Formula	Space group	Case	Method	Remark	Result
cubic BaAuGa	P2_13	conduction electrons	r2SCAN + SOC	The undoped crystal's own electrons and holes change the coefficient by 10 μV/K or more up to 10²¹ per cm³ at 300 K, up to 10²¹ at 600 K and up to 10²¹ at 900 K, and the second set's often at heavier doping and lower temperature too. Those values, of which some even have their sign reversed, hang on the overlap, and on giving electrons and holes the same relaxation time. r2SCAN can close a real gap. HSE06 gives these bands no gap	Seebeck coefficient at 600 K (doping 1e+18 per cm³) 24 μV/K; Seebeck coefficient at 600 K (doping 1e+19 per cm³) 24 μV/K; Seebeck coefficient at 600 K (doping 1e+20 per cm³) 23 μV/K; Seebeck coefficient at 600 K (doping 1e+21 per cm³) 4 μV/K
tetragonal Mg2SeS	I-42d	-	r2SCAN	-	electron Frohlich coupling 0.797; electron polaron binding 38 meV; electron polaron mass 0.28 m_e; hole Frohlich coupling 2.25; hole polaron binding 111 meV; mean longitudinal polar phonon 48 meV
hexagonal Ba2RhTaO6	P6_3/mmc	at T = 300 K	r2SCAN	-	frequency below which heat is carried (50%) 62 cm-1; frequency below which heat is carried (90%) 231 cm-1
monoclinic FePt4	C2/m	-	HSE06	-	magnetic moment 1.02 μB/atom
P21/c La2Si2O7(001) on P42/mnm GeO2(101)	-	-	r2SCAN+rVV10	-	shortest distance across 1.85 Å
monoclinic MnCu5	C2/m	-	r2SCAN	-	states at the Fermi level 0.35 per eV per atom
Sr2NF	Fd-3m	C on N's site, in the growth that favours it most	r2SCAN with HSE06 band edges	further charges may be stable	formation energy with Fermi level in mid gap 3.01 eV
rhombohedral Fr2NaGaF6	R-3m	-	r2SCAN	-	electron effective mass 0.42 m_e
monoclinic Bi4V2O11	P2_1/c	-	r2SCAN	-	bulk modulus 49 GPa
InAl2As3	Cc	-	r2SCAN and r2SCAN+rVV10	-	refractive indices for light polarised (at θ = 39° from z and φ = 180° from x) 3.021; refractive indices for light polarised (along b) 3.035; refractive indices for light polarised (at θ = 51° from z and φ = 0° from x) 3.046
VIr4Ga3	I4/mmm	-	r2SCAN	-	states at the Fermi level per eV per atom of its element (V 3d) 0.94; states at the Fermi level per eV per atom of its element (Ir 5d) 0.12; states at the Fermi level per eV per atom of its element (Ga 4s) 0.016; states at the Fermi level per eV per atom of its element (Ga 4p) 0.047
triclinic Gd2Zn(SO4)2(TeO3)2	P-1	-	r2SCAN shifted to the HSE06 gap	-	refractive index at 589 nm (at 31° from c) 1.78; refractive index at 589 nm (at 55° from b) 1.84; refractive index at 589 nm (at 21° from a) 1.86